AsAuGe (C2), point defect O_As, in the growth limit that most favours this defect by r²SCAN with HSE06 band edges => defect formation energy of the +1 charge state for E_F at the valence band edge 1.90 eV, defect formation energy of the 0 charge state for E_F at the valence band edge 2.34 eV, defect formation energy of the -1 charge state for E_F at the valence band edge 3.02 eV
α-aluminum oxide, point defect Asᵢ, in the growth limit that most favours this defect by r²SCAN with HSE06 band edges => defect formation energy of the +5 charge state for E_F at the valence band edge -5.89 eV, defect formation energy of the 0 charge state for E_F at the valence band edge 13.61 eV, defect formation energy of the -1 charge state for E_F at the valence band edge 18.21 eV, defect formation energy of the -2 charge state for E_F at the valence band edge 24.71 eV
indium monoxide (I4/mmm), point defect Hᵢ, in the growth limit that most favours this defect by r²SCAN with HSE06 band edges => defect formation energy of the +1 charge state for E_F at the valence band edge 0.27 eV, defect formation energy of the 0 charge state for E_F at the valence band edge 1.88 eV, defect formation energy of the -1 charge state for E_F at the valence band edge 4.07 eV
rhombohedral yttrium oxyfluoride (R-3m), point defect Hᵢ, in the growth limit that most favours this defect by r²SCAN with HSE06 band edges => defect formation energy of the +1 charge state for E_F at the valence band edge -1.81 eV, defect formation energy of the -1 charge state for E_F at the valence band edge 5.96 eV
Sr2GeSe4 (Ama2), Dy on Sr's site, site 4a at 0 0 0, in the growth that favours it most by r²SCAN+rVV10 with HSE06 band edges => defect formation energy of the +1 charge state for E_F at the valence band edge -0.79 eV, defect formation energy of the -1 charge state for E_F at the valence band edge 3.88 eV
bismuth(III) selenide (C2/m), point defect Bi_Se, 4i site at (0.43, 0, 0.14), under the growth conditions most favorable for the defect by r²SCAN+rVV10 with HSE06 band edges => defect formation energy of the +1 charge state for E_F at the valence band edge 0.23 eV, defect formation energy of the 0 charge state for E_F at the valence band edge 1.07 eV
AgInMg₂S₄ (I-42m), point defect Hᵢ, in the growth limit that most favours this defect by r²SCAN with HSE06 band edges => defect formation energy of the +1 charge state for E_F at the valence band edge -0.12 eV, defect formation energy of the -1 charge state for E_F at the valence band edge 4.05 eV
B₆CaHfO₁₈Sr₆ (R-3), point defect V_B, in the growth limit that most favours this defect by r²SCAN with HSE06 band edges (remark: further charges may be stable) => defect formation energy of the +2 charge state for E_F at the valence band edge 1.04 eV, defect formation energy of the +1 charge state for E_F at the valence band edge 1.74 eV, defect formation energy of the 0 charge state for E_F at the valence band edge 3.45 eV, defect formation energy of the -1 charge state for E_F at the valence band edge 5.84 eV, defect formation energy of the -2 charge state for E_F at the valence band edge 8.98 eV, defect formation energy of the -3 charge state for E_F at the valence band edge 12.00 eV
CaO₉Sr₂Ti₃ (Pm), point defect V_O, Wyckoff position 1b at (0.57, 0.5, 0.98), most favourable chemical potential limit for the defect by r²SCAN with HSE06 band edges (remark: further charges may be stable) => defect formation energy of the +2 charge state for E_F at the valence band edge -6.73 eV
Cd₂O₃Zn (Imm2), point defect N_O, Wyckoff position 2b at (0, 0.5, 0.72), most favourable chemical potential limit for the defect by r²SCAN with HSE06 band edges (remark: further charges may be stable) => defect formation energy of the +2 charge state for E_F at the valence band edge 2.03 eV, defect formation energy of the 0 charge state for E_F at the valence band edge 2.97 eV, defect formation energy of the -1 charge state for E_F at the valence band edge 4.44 eV
zinc telluride (P6₃mc), point defect Cu_Zn, growth environment in which the defect forms most readily, lattice site 2b (1/3, 2/3, 0.12) by r²SCAN+rVV10 with HSE06 band edges (remark: further charges may be stable) => defect formation energy of the +1 charge state for E_F at the valence band edge 0.77 eV, defect formation energy of the 0 charge state for E_F at the valence band edge 0.35 eV, defect formation energy of the -1 charge state for E_F at the valence band edge 0.89 eV
As₂LaO₂YZn₂ (P4mm), point defect Li_Zn, in the growth limit that most favours this defect by r²SCAN with HSE06 band edges => defect formation energy of the 0 charge state for E_F at the valence band edge 0.56 eV, defect formation energy of the -1 charge state for E_F at the valence band edge 0.57 eV
Sc2SeS2 (Immm), S on Se's site, in the growth that favours it most by r²SCAN with HSE06 band edges => defect formation energy of the +2 charge state for E_F at the valence band edge 0.81 eV, defect formation energy of the 0 charge state for E_F at the valence band edge 0.10 eV, defect formation energy of the -1 charge state for E_F at the valence band edge 2.56 eV
PRuSe (P2₁/c), point defect V_P, in the growth limit that most favours this defect by r²SCAN with HSE06 band edges (remark: further charges may be stable) => defect formation energy of the 0 charge state for E_F at the valence band edge 2.53 eV, defect formation energy of the -1 charge state for E_F at the valence band edge 2.59 eV, defect formation energy of the -2 charge state for E_F at the valence band edge 3.54 eV, defect formation energy of the -3 charge state for E_F at the valence band edge 4.73 eV
silicon pyrophosphate (P6₃/m), point defect B_Si, in the growth limit that most favours this defect by r²SCAN with HSE06 band edges (remark: further charges may be stable) => defect formation energy of the 0 charge state for E_F at the valence band edge 4.36 eV, defect formation energy of the -1 charge state for E_F at the valence band edge 6.68 eV
CsKS₃Zr (C2/c), point defect Al_Zr, in the growth limit that most favours this defect by r²SCAN+rVV10 with HSE06 band edges => defect formation energy of the +3 charge state for E_F at the valence band edge -0.85 eV, defect formation energy of the +2 charge state for E_F at the valence band edge -0.54 eV, defect formation energy of the +1 charge state for E_F at the valence band edge -0.44 eV, defect formation energy of the 0 charge state for E_F at the valence band edge 1.04 eV, defect formation energy of the -1 charge state for E_F at the valence band edge 2.13 eV